| formula | space group | case | method | surface electron affinity (EA) [eV] |
|---|---|---|---|---|
| SnGe<sub>5</sub>(010) slab | P2<sub>1</sub>/m | H-terminated 8.2 Å slab | r2SCAN | 3.44 |
| Ag2GeS3 | Imm2 | (100) surface, 5.7 Å film | r2SCAN | 4.37 |